Task: estimate the r2SCAN meta-GGA result for Ti2Te3 [C2/m].
Answer: volume of the conventional unit cell 509.0 Å³ and number of atoms in the cell 20

Q: What does DFT (PBEsol) give for Ba<sub>4</sub>Sr<sub>4</sub>CuAg<sub>3</sub>Sb<sub>4</sub> [P-43m]?
A: The cell volume is 512.7 Å³, the number of atoms in the cell is 16 and the volume per atom is 32.05 Å³.

Task: estimate the DFT-LDA result for r-boron nitride.
Answer: volume of the unit cell (hexagonal axes) 51.65 Å³ and number of atoms in the cell 6

Task: estimate the PET-OMat-S (machine-learned potential) result for V<sub>8</sub>Zn [I4/mmm].
Answer: unit-cell volume (18 atoms) 244.9 Å³

Task: estimate the DFT (PBEsol) result for LiFeBr<sub>4</sub> [Cmmm] (remark: doubtful: it relaxed to a cell whose proportions differ from the given one's by over 8%).
Answer: volume of the unit cell 291.6 Å³ and number of formula units Z 2

Q: What does DFT (PBEsol) give for Sc2Al2BiSb [I4mm]?
A: The volume of the conventional unit cell is 261.6 Å³ and the number of atoms in the cell is 12.

Task: estimate the r²SCAN+U result for monoclinic ferric phosphate.
Answer: unit cell volume (Z = 4) 332.9 Å³

Q: What does r²SCAN+rVV10 give for VO(SeO3)F [P21]?
A: The unit cell volume (14 atoms) is 182.7 Å³ and the volume per atom is 13.05 Å³.

Task: estimate the MACE-MPA-0 (machine-learned potential) result for TaWN2 [Imm2].
Answer: unit cell volume 83.17 Å³ and number of formula units Z 2

Task: estimate the SevenNet-l3i5+D3(BJ) (machine-learned potential) result for InAlO<sub>3</sub> [Cm].
Answer: volume of the unit cell (Z = 4) 223.9 Å³ and volume per atom 11.19 Å³

Task: estimate the DFT (PBEsol) result for Ni<sub>3</sub>Sn<sub>4</sub> [C2/m].
Answer: unit-cell volume 244.6 Å³, number of atoms in the cell 14 and volume per atom 17.47 Å³

Q: What does r2SCAN meta-GGA give for LaYNiRh [Amm2]?
A: The cell volume is 174.7 Å³ and the number of atoms in the cell is 8.

Q: What does r2SCAN meta-GGA give for ZrRuGa [P-62m]?
A: The volume of the unit cell (Z = 3) is 148.1 Å³.

Q: What does DFT (PBEsol) give for K<sub>4</sub>InTaCl<sub>12</sub> [R-3m]?
A: The cell volume (hexagonal axes, 54 atoms) is 1530 Å³.

Task: estimate the r2SCAN meta-GGA result for FeGa [Pmna].
Answer: unit cell volume 103.8 Å³, number of atoms in the cell 8 and volume per atom 12.97 Å³

Task: estimate the r2SCAN meta-GGA result for Na<sub>2</sub>BiNbO<sub>6</sub> [R3].
Answer: unit cell volume (hexagonal axes, Z = 3) 407.1 Å³

Q: What does r2SCAN meta-GGA give for MgB<sub>2</sub>C<sub>2</sub> [R-3c]?
A: The unit-cell volume (hexagonal axes) is 852.3 Å³ and the number of atoms in the cell is 90.

Task: estimate the MS-B86bl result for WAs2 [C2/m].
Answer: volume of the conventional unit cell (12 atoms) 201.6 Å³

Q: What does r2SCAN meta-GGA give for KUF4 [Pnma]?
A: The volume of the unit cell (Z = 4) is 376.3 Å³ and the volume per atom is 15.68 Å³.

Task: estimate the HSEsol result for CuGaTeS [Cc].
Answer: unit cell volume 354.2 Å³, number of atoms in the cell 16 and volume per atom 22.14 Å³

Q: What does SCAN+rVV10 give for Ta2Ru3 [Fmmm]?
A: The unit-cell volume is 307.0 Å³, the number of atoms in the cell is 20 and the volume per atom is 15.35 Å³.

Q: What does revTPSS give for BaHfSb2 [R-3m]?
A: The unit cell volume (hexagonal axes, 12 atoms) is 377.0 Å³.

Q: What does r2SCAN meta-GGA give for Ni<sub>2</sub>MnGa [I4/mmm]?
A: The unit cell volume (8 atoms) is 95.92 Å³ and the volume per atom is 11.99 Å³.

Q: What does r²SCAN+rVV10 give for KNa2ScI6 [R3]?
A: The conventional cell volume (hexagonal axes) is 1160 Å³ and the number of atoms in the cell is 30.